Simulation summary

r2SCAN+rVV10 gives ScAlSe3 (Pnma) an enthalpy of formation of -1.49 eV atom⁻¹.
r2SCAN+rVV10 predicts that the niobium vanadium telluride NbVTe$_{2}$ (P2/c, no. 13) has an enthalpy of formation of -0.41 eV atom⁻¹.
r2SCAN+rVV10 gives PoS (P1, no. 1) an enthalpy of formation of -0.01 eV atom⁻¹.
r²SCAN predicts that CeOsSi3 (I4mm) has an enthalpy of formation of -0.68 eV atom⁻¹.
MACE-MPA-0 (machine-learned potential) predicts that the barium magnesium zinc phosphide BaMgZn$_{5}$P$_{2}$ (P4/mmm, no. 123) has an enthalpy of formation of -0.31 eV atom⁻¹.
r2SCAN+U+rVV10 predicts that FeF6 (C2/c) has an enthalpy of formation of -1.45 eV atom⁻¹.
r2SCAN+rVV10 gives Ba$_{4}$SI$_{3}$ (P2/c, no. 13) an enthalpy of formation of -1.79 eV atom⁻¹.
r²SCAN predicts that the lanthanum magnesium technetium oxide La$_{2}$MgTcO$_{6}$ (C2/m, no. 12) has an enthalpy of formation of -3.05 eV atom⁻¹.
r²SCAN gives BaRh2Sn2 (I4/mmm) an enthalpy of formation of -0.66 eV atom⁻¹.
r2SCAN+rVV10 predicts that AlSi$_{12}$C$_{12}$NH (P3m1, no. 156) has an enthalpy of formation of -0.40 eV atom⁻¹.
r2SCAN+rVV10 predicts that C$_{11}$H$_{17}$Br$_{2}$N$_{3}$Zn (P$\bar{1}$, no. 2) has an enthalpy of formation of -0.17 eV atom⁻¹.
GGA-PBEsol gives the Ba-Pd-Cd compound BaPd$_{2}$Cd$_{2}$ (I4/mmm, no. 139) an enthalpy of formation of -0.44 eV atom⁻¹.
r²SCAN gives a random solid solution of SrZr$_{0.75}$Ru$_{0.25}$O$_{3}$ (Pnma, no. 62) an enthalpy of formation of -3.20 eV atom⁻¹.
r2SCAN+rVV10 predicts that GeTeSe (F$\bar{4}$3m, no. 216) has an enthalpy of formation of -0.03 eV atom⁻¹.
r2SCANh predicts that pseudowollastonite-type SrSiO$_{3}$ has an enthalpy of formation of -3.29 eV atom⁻¹. Measurements on it find a formation enthalpy of -1633.9 kJ/mol (298 K).
r²SCAN gives Ag$_{5}$S$_{2}$F$_{2}$ (C2/m, no. 12) an enthalpy of formation of -0.59 eV atom⁻¹.
r²SCAN gives the calcium gold phosphide Ca$_{2}$AuP (R3m, no. 160) an enthalpy of formation of -1.01 eV atom⁻¹.
HSE predicts that the Ta-Ir-Co compound TaIr$_{2}$Co (Ama2, no. 40) has an enthalpy of formation of -0.46 eV atom⁻¹.
r²SCAN gives the palladium chromium oxide PdCrO$_{4}$ (Cmmm, no. 65) an enthalpy of formation of -1.29 eV atom⁻¹.
rev-vdW-DF2 gives Sr$_{2}$Te$_{5}$Br$_{2}$ (Cmcm, no. 63) an enthalpy of formation of -1.08 eV atom⁻¹.
r²SCAN gives the Co-Pd-Pt compound CoPd$_{2}$Pt$_{2}$ (I4/mmm, no. 139) an enthalpy of formation of -0.11 eV atom⁻¹.
r²SCAN gives FrBePO$_{4}$ (Pnma, no. 62) an enthalpy of formation of -2.66 eV atom⁻¹.
r²SCAN gives Pb(HF$_{2}$)$_{2}$ (Fddd, no. 70) an enthalpy of formation of -2.06 eV atom⁻¹.
OFR2 gives the zirconium tantalum carbide Zr$_{3}$TaC$_{2}$ (P$\bar{3}$m1, no. 164) an enthalpy of formation of -0.68 eV atom⁻¹.
LDA gives the Pt-Ag-Cu-Al compound Pt$_{2}$AgCuAl$_{6}$ (P3m1, no. 156) (remark: doubtful: it includes the strain energy of another functional's geometry) an enthalpy of formation of -0.56 eV atom⁻¹.
GGA-PBEsol predicts that the Pd-Zn compound Pd$_{7}$Zn (I4/mmm, no. 139) has an enthalpy of formation of -0.17 eV atom⁻¹.
SOGGA11 gives the Cr-Ag-Ni compound CrAgNi$_{2}$ (F222, no. 22) (remark: doubtful: it includes the strain energy of another functional's geometry) an enthalpy of formation of 0.31 eV atom⁻¹.
r²SCAN gives the Zr-Rh compound ZrRh$_{2}$ (Fd$\bar{3}$m, no. 227) an enthalpy of formation of -0.65 eV atom⁻¹.
MACE-MPA-0 (machine-learned potential) predicts that the Mg-Ag-In-Sn compound MgAgInSn (Cm, no. 8) has an enthalpy of formation of -0.06 eV atom⁻¹.
r²SCAN predicts that Dion–Jacobson RbSr$_{2}$Nb$_{3}$O$_{10}$ has an enthalpy of formation of -3.06 eV atom⁻¹.
r2SCAN+rVV10 predicts that the yttrium bromide YBr$_{4}$ (C2/m, no. 12) has an enthalpy of formation of -1.65 eV atom⁻¹.
r²SCAN gives HfZrN$_{2}$O (I4mm, no. 107) an enthalpy of formation of -2.47 eV atom⁻¹.